Calculated properties

RbSb₂Po₄ (P1̄), point defect Hᵢ by r²SCAN+rVV10 with HSE06 band edges (remark: further charges may be stable) → charge-state transition level (+/−) referenced to the VBM 0.42 eV, charge-state transition level (+/−) under the CBM 0.08 eV
TiNbN₂ (titanium niobium nitride) (P4/mmm), Ti 2p core level, reference: titanium, in space group 194 by r2SCAN → binding energy with respect to EF 454.74 eV, core-level shift 0.94 eV, initial-state BE shift 1.17 eV, screening contribution to the core-level shift -0.23 eV